Calculated properties

crystal; space group; method; remark; result
fcc Ir; Fm-3m; GGA-PBE; -; "unit cell volume (4 atoms) 58.09 Å³; volume per atom 14.52 Å³"
Ga2AlSb3; P3m1; DFT-LDA; -; unit cell volume (6 atoms) 167.1 Å³
In3GaSb4; P-43m; HSE06+D3; -; unit cell volume (8 atoms) 254.9 Å³
Y6AsPS4; C2/m; r²SCAN; -; "unit cell volume 528.5 Å³; number of atoms in the cell 24"
LiSr3Pd; Pnma; r²SCAN; -; unit cell volume (Z = 4) 749.2 Å³
BaLuCuFeO5; P4mm; GGA-PBEsol; not the ground state; "unit cell volume 109.9 Å³; number of atoms in the cell 9"
KPdF6; R-3m; MACE-MPA-0 (machine-learned potential); -; "unit cell volume (hexagonal axes) 425.0 Å³; number of atoms in the cell 24"
Ni2SSe; R-3m; TPSS; -; "unit cell volume (hexagonal axes) 169.5 Å³; number of formula units Z 3"